Calculated properties

Calculations on Ba₃Mg₄Ag₂ [C2/m, No. 12] with r2SCAN yield an atomic volume of 33.8 Å3/atom.
With r2SCAN, we obtain for Ba₂Mg₃In₄Ga [P-4m2, No. 115] an atomic volume of 28.6 Å3/atom.